{"compound": "rhombohedral K8Br5Cl3", "space_group": "R-3m, no. 166", "method": "HSE06", "theoretical Eg^dir [eV]": 5.82, "theoretical electronic band gap Eg with SOC included [eV]": 5.65, "theoretical direct gap Eg,dir with spin-orbit coupling included [eV]": 5.65}
{"compound": "trigonal In2Ca2S5", "space_group": "P-3m1, no. 164", "method": "HSE06", "theoretical Eg^dir [eV]": 1.65, "theoretical electronic band gap Eg with SOC included [eV]": 1.61}
{"compound": "Na3ThF7", "space_group": "Cm", "method": "HSE06", "theoretical Eg^dir [eV]": 8.13, "theoretical electronic band gap Eg with SOC included [eV]": 7.75, "theoretical direct gap Eg,dir with spin-orbit coupling included [eV]": 7.90}
{"compound": "cubic Ca3PI3", "space_group": "I4_132, no. 214", "method": "r2SCAN+rVV10", "theoretical Eg^dir [eV]": 2.38, "theoretical electronic band gap Eg with SOC included [eV]": 2.32}
{"compound": "rhombohedral NiNa4F6", "space_group": "R-3c, no. 167", "method": "HSE06", "theoretical Eg^dir [eV]": 6.52}
{"compound": "Ca2SiSe4", "space_group": "Pnma", "method": "HSE06", "theoretical Eg^dir [eV]": 3.46, "theoretical electronic band gap Eg with SOC included [eV]": 3.43}
{"compound": "AgAl5S8", "space_group": "F-43m", "method": "HSE06", "theoretical Eg^dir [eV]": 2.40}
{"compound": "triclinic Bi8Ba8AtCl39", "space_group": "P1, no. 1", "method": "HSEsol", "theoretical Eg^dir [eV]": 2.89, "mass per unit volume [g/cc]": 4.13, "E_hull (compound itself excluded from the hull) [meV per atom]": 67}
{"compound": "tetragonal dimercury dichloride", "space_group": "I4/mmm, no. 139", "system": "on the r2SCAN+rVV10 structure", "method": "DD-r2SCANH with spin-orbit coupling", "theoretical Eg^dir [eV]": 4.62}
{"compound": "hexagonal Y3O5", "space_group": "P6_3/mcm, no. 193", "method": "r2SCAN", "theoretical Eg^dir [eV]": 1.24}
{"compound": "monoclinic CsMo2O13P3", "space_group": "P2_1, no. 4", "method": "r2SCAN+U", "theoretical Eg^dir [eV]": 2.40}
{"compound": "rhombohedral SnRu4Nb2Mg", "space_group": "R-3m, no. 166", "method": "HSE06", "theoretical Eg^dir [eV]": 0.64, "theoretical electronic band gap Eg with SOC included [eV]": 0.18}
{"compound": "monoclinic ZnCu2Rb3F9", "space_group": "C2, no. 5", "method": "r2SCAN+U", "theoretical Eg^dir [eV]": 2.61}
{"compound": "orthorhombic potassium thioarsenate", "space_group": "Pnma, no. 62", "method": "HSE06", "theoretical Eg^dir [eV]": 3.31, "theoretical electronic band gap Eg with SOC included [eV]": 3.31}
{"compound": "hexagonal Ti3Ca2O8", "space_group": "P6_3mc, no. 186", "method": "HSE06", "theoretical Eg^dir [eV]": 4.46, "theoretical electronic band gap Eg with SOC included [eV]": 4.17}
{"compound": "monoclinic C17H20ClN", "space_group": "P2_1, no. 4", "method": "HSE06", "theoretical Eg^dir [eV]": 4.78, "theoretical electronic band gap Eg with SOC included [eV]": 4.78}